formula, space group, case, functional, result
silver fluorosilicate (Ag2SiF6), "C2/m, No. 12", -, DFT (r2SCAN), heat capacity at constant volume (50 K) 63.9 J/(mol K); heat capacity at constant volume (100 K) 99.9 J/(mol K); heat capacity at constant volume (200 K) 150.3 J/(mol K); heat capacity at constant volume (298 K) 179.1 J/(mol K); heat capacity at constant volume (600 K) 210.6 J/(mol K); heat capacity at constant volume (1000 K) 218.7 J/(mol K)
Ca4FeSn8, "Pmm2, No. 25", -, DFT (r2SCAN), energy above the hull (EAH) 134 meV/atom; cohesive energy of the solid 3.38 eV/atom; Fermi-level density of states 0.55 per eV per atom; γ_bare 16.9 mJ/(mol K²); volumetric mass density 5.60 g/cm³; formation energy per atom including spin-orbit coupling -0.373 eV/atom
beta1-NiZn, "P4/mmm, No. 123", -, DFT (r2SCAN), energy above the hull (EAH) 11 meV/atom; cohesive energy of the solid 3.31 eV/atom; Fermi-level density of states 0.45 per eV per atom; γ_bare 2.10 mJ/(mol K²); volumetric mass density 8.91 g/cm³
CsScMo2O8, P-3m1, -, "PBEsol, harmonic, at constant volume", vibrational heat capacity at 298 K from PBEsol harmonic phonon calculations 229 J/(mol K)
SrPd4In8, I4/mmm, -, DFT (r2SCAN), energy above the hull (EAH) 66 meV/atom; cohesive energy of the solid 3.38 eV/atom; Fermi-level density of states 0.35 per eV per atom; γ_bare 10.8 mJ/(mol K²); volumetric mass density 8.79 g/cm³
TaPt2Se3, "P2_1/m, No. 11", -, r2SCAN+rVV10, energy above the hull (EAH) 236 meV/atom; cohesive energy of the solid 5.26 eV/atom; Fermi-level density of states 0.35 per eV per atom; γ_bare 4.92 mJ/(mol K²); volumetric mass density 10.42 g/cm³; formation energy per atom including spin-orbit coupling -0.463 eV/atom
SnGe2O6, C2/c, -, DFT (r2SCAN), heat capacity at constant volume (50 K) 26.1 J/(mol K); heat capacity at constant volume (100 K) 68.4 J/(mol K); heat capacity at constant volume (200 K) 126.9 J/(mol K); heat capacity at constant volume (298 K) 160.2 J/(mol K); heat capacity at constant volume (600 K) 201.6 J/(mol K); heat capacity at constant volume (1000 K) 216.0 J/(mol K)
HfCoPtZn, "F-43m, No. 216", -, DFT (r2SCAN), energy above the hull (EAH) 26 meV/atom; cohesive energy of the solid 5.21 eV/atom; Fermi-level density of states 0.28 per eV per atom; γ_bare 2.60 mJ/(mol K²); volumetric mass density 13.68 g/cm³; formation energy per atom including spin-orbit coupling -0.653 eV/atom
Zr2Pd3Pt4, "C2/m, No. 12", -, DFT (r2SCAN), energy above the hull (EAH) 72 meV/atom; cohesive energy of the solid 6.02 eV/atom; Fermi-level density of states 0.54 per eV per atom; γ_bare 11.43 mJ/(mol K²); volumetric mass density 14.63 g/cm³; formation energy per atom including spin-orbit coupling -0.841 eV/atom
Sc2Te, "Pnma, No. 62", -, "r2SCAN, harmonic, at constant volume", r²SCAN-calculated harmonic lattice heat capacity Cv at 298 K 70.8 J/(mol K)
D019 Fe3Ge, -, under biaxial strain of -1.2% in the (0001) plane, PBEsol+DMFT, coefficient of the T-linear term in the electronic heat capacity 88.16 mJ/(mol K²)
Rb2BaLaF8, "I-4m2, No. 119", -, DFT (r2SCAN), energy above the hull (EAH) 80 meV/atom; cohesive energy of the solid 4.69 eV/atom; Fermi-level density of states 1.09 per eV per atom; γ_bare 30.8 mJ/(mol K²); volumetric mass density 4.16 g/cm³